We ran DFT-LDA on Heusler VNi₂Sn (space group Fm3̄m) and found that its magnetic moment is 0.34 μB per formula unit.